We ran r²SCAN on the (101) surface of ScMn4Al8 [I4/mmm] (ending in half a plane of Al over Al and Mn2Al2) and found that its vacuum work function is 4.29 eV. When a (010)-oriented surface of orthorhombic Sc$_4$O [#64] is calculated with r2SCAN+rVV10, the vacuum work function is 3.57 eV. We ran r²SCAN on a (114)-oriented surface of tetragonal Fe$_7$Ga [#139] and found that its vacuum work function is 4.76 eV. We ran PBEsol on a (110)-oriented surface of Heusler Rh$_2$CuSn (6.5 Å film) and found that its vacuum work function is 4.82 eV. When a (111)-oriented surface of cubic Bi$_3$Co$_3$O$_{11}$ [#201] is calculated with r²SCAN, the vacuum work function is 5.50 eV. We ran r²SCAN on a (100)-oriented surface of orthorhombic NbNiGe [#62] (outermost layer Ni, subsurface Ge) and found that its vacuum work function is 4.65 eV. We ran HSE12s on the (010) surface of SrLaGa2 [P21/m] (10.8 Å film) and found that its vacuum work function is 2.95 eV. We ran HSE06 on a (001)-oriented surface of orthorhombic BaPtAl$_2$ [#63] (14.6 Å film) and found that its vacuum work function is 3.34 eV. When a (10$\bar{1}$0)-oriented surface of trigonal Co$_2$Ni$_7$ [#162] (outermost layer CoNi$_2$, subsurface CoNi$_2$) is calculated with r²SCAN, the vacuum work function is 4.32 eV. When a (001)-oriented surface of monoclinic Pd$_5$Al$_2$ [#15] (7.1 Å film) is calculated with PBEsol, the vacuum work function is 4.61 eV. When a (11$\bar{2}$0)-oriented surface of trigonal MnFeCoNi [#156] (3.7 Å film) is calculated with r²SCAN, the vacuum work function is 3.76 eV. When a (100)-oriented surface of tetragonal Ir$_4$Ni [#87] (11.9 Å film) is calculated with vdW-DF3-opt2, the vacuum work function is 5.29 eV. We ran r²SCAN on a (001)-oriented surface of orthorhombic Ta$_2$S [#57] and found that its vacuum work function is 4.53 eV. When a (110)-oriented surface of cubic Li$_2$InBi [#225] is calculated with r2SCAN+rVV10, the vacuum work function is 3.59 eV. We ran r²SCAN on a (10$\bar{1}$0)-oriented surface of ψ-Au$_3$In$_2$ (outermost layer half a plane of AuIn, subsurface AuIn) and found that its vacuum work function is 4.37 eV. When a (210)-oriented surface of orthorhombic Y$_3$AlC$_3$ [#51] (outermost layer Y$_3$AlC$_3$, subsurface Y$_3$AlC$_3$) is calculated with r2SCAN+rVV10, the vacuum work function is 2.91 eV. We ran r²SCAN on the (001) surface of YRh2GeSi [I4mm] (ending in Y over Si) and found that its vacuum work function is 2.84 eV. We ran r²SCAN on the (10-11) surface of Sc2Ru3Si [P63/mmc] and found that its vacuum work function is 3.44 eV. We ran r2SCAN+rVV10 on the (10-10) surface of La3TiSb5 [P63/mcm] (ending in La over Sb) and found that its vacuum work function is 3.32 eV. We ran PBEsol on a (101)-oriented surface of orthorhombic ScCoGe [#62] (no spin) and found that its vacuum work function is 3.45 eV. We ran r²SCAN on the (101) surface of YFe4Al8 [I4/mmm] (ending in Al over YFe2Al2) and found that its vacuum work function is 4.07 eV. We ran r²SCAN on a (10$\bar{1}$7)-oriented surface of rhombohedral Hf$_2$Os$_3$Al [#166] and found that its vacuum work function is 4.15 eV. When a (100)-oriented surface of orthorhombic Sc$_2$PtCuGa$_4$ [#38] (outermost layer Ga, subsurface ScCu) is calculated with r²SCAN, the vacuum work function is 4.32 eV. When a (001)-oriented surface of orthorhombic Y$_3$Zn$_3$Al$_2$ [#63] (outermost layer YZn, subsurface Y) is calculated with r²SCAN, the vacuum work function is 3.11 eV.